Computed values

Crystal & Symmetry & Theory & Result \\
\hline
hexagonal Al$_{4}$SiC$_{4}$ & - & DFT (r2SCAN) & Kurtz–Perry effective second-harmonic generation coefficient d$_{KP}$ 4.37 pm/V; largest nonlinear optical coefficient d with fundamental and second harmonic polarised in the same direction 10.0 pm/V; Miller's rule coefficient Δ 0.019 pm/V \\
dehydrated natrolite (Al$_{2}$Na$_{2}$Si$_{3}$O$_{10}$) & C2 & DFT (r2SCAN) & Kurtz–Perry effective second-harmonic generation coefficient d$_{KP}$ 0.10 pm/V; largest nonlinear optical coefficient d with fundamental and second harmonic polarised in the same direction 0.15 pm/V; Miller's rule coefficient Δ 0.037 pm/V \\
CdCaBaSb$_{2}$ & Cmc2$_{1}$ & DFT (r2SCAN) & Kurtz–Perry effective second-harmonic generation coefficient d$_{KP}$ 16.1 pm/V; largest nonlinear optical coefficient d with fundamental and second harmonic polarised in the same direction 26.9 pm/V; Miller's rule coefficient Δ 0.018 pm/V \\
BaSi2P2 & P42mc & DFT (r2SCAN) & Kurtz–Perry effective second-harmonic generation coefficient d$_{KP}$ 29.6 pm/V; largest nonlinear optical coefficient d with fundamental and second harmonic polarised in the same direction 58.0 pm/V; Miller's rule coefficient Δ 0.045 pm/V \\
18H-SiC & P3m1 & DFT (r2SCAN) & Kurtz–Perry effective second-harmonic generation coefficient d$_{KP}$ 5.88 pm/V; largest nonlinear optical coefficient d with fundamental and second harmonic polarised in the same direction 9.39 pm/V; Miller's rule coefficient Δ 0.033 pm/V \\
half-Heusler YNiBi & F-43m & DFT (r2SCAN) & Kurtz–Perry effective second-harmonic generation coefficient d$_{KP}$ 662 pm/V; largest nonlinear optical coefficient d with fundamental and second harmonic polarised in the same direction 904 pm/V; refraction index 4.433; Miller's rule coefficient Δ 0.102 pm/V \\
RbOH·H$_{2}$O & Cmc2$_{1}$ & DFT (r2SCAN) & Kurtz–Perry effective second-harmonic generation coefficient d$_{KP}$ 0.42 pm/V; largest nonlinear optical coefficient d with fundamental and second harmonic polarised in the same direction 0.56 pm/V; Miller's rule coefficient Δ 0.188 pm/V \\
MoMgTeO$_{6}$ & P2$_{1}$2$_{1}$2 & DFT (r2SCAN) & Kurtz–Perry effective second-harmonic generation coefficient d$_{KP}$ 4.04 pm/V; largest nonlinear optical coefficient d with fundamental and second harmonic polarised in the same direction 5.52 pm/V; Miller's rule coefficient Δ 0.120 pm/V \\
Bi$_{2}$O$_{3}$ & P$\bar{4}$2$_{1}$c & DFT (r2SCAN) & Kurtz–Perry effective second-harmonic generation coefficient d$_{KP}$ 2.97 pm/V; largest nonlinear optical coefficient d with fundamental and second harmonic polarised in the same direction 4.06 pm/V; Miller's rule coefficient Δ 0.028 pm/V \\
ordered Mg$_{0.5}$Zn$_{0.5}$Se & Pmc2$_{1}$ & DFT (r2SCAN) & Kurtz–Perry effective second-harmonic generation coefficient d$_{KP}$ 4.65 pm/V; largest nonlinear optical coefficient d with fundamental and second harmonic polarised in the same direction 8.87 pm/V; Miller's rule coefficient Δ 0.065 pm/V \\
Nb2FeNiSn2 & I-42d & DFT (r2SCAN) & Kurtz–Perry effective second-harmonic generation coefficient d$_{KP}$ 167 pm/V; largest nonlinear optical coefficient d with fundamental and second harmonic polarised in the same direction 228 pm/V; Miller's rule coefficient Δ 0.013 pm/V \\
MgAg$_{2}$SiS$_{4}$ & I$\bar{4}$2m & DFT (r2SCAN) & Kurtz–Perry effective second-harmonic generation coefficient d$_{KP}$ 2.20 pm/V; largest nonlinear optical coefficient d with fundamental and second harmonic polarised in the same direction 3.01 pm/V; Miller's rule coefficient Δ 0.028 pm/V \\
defect chalcopyrite In$_{2}$HgTe$_{4}$ & I$\bar{4}$ & DFT (r2SCAN) & Kurtz–Perry effective second-harmonic generation coefficient d$_{KP}$ 123 pm/V; largest nonlinear optical coefficient d with fundamental and second harmonic polarised in the same direction 168 pm/V; Miller's rule coefficient Δ 0.186 pm/V \\
K$_{3}$VO$_{8}$C & Cm & DFT (r2SCAN) & Kurtz–Perry effective second-harmonic generation coefficient d$_{KP}$ 2.19 pm/V; largest nonlinear optical coefficient d with fundamental and second harmonic polarised in the same direction 4.86 pm/V; Miller's rule coefficient Δ 0.588 pm/V \\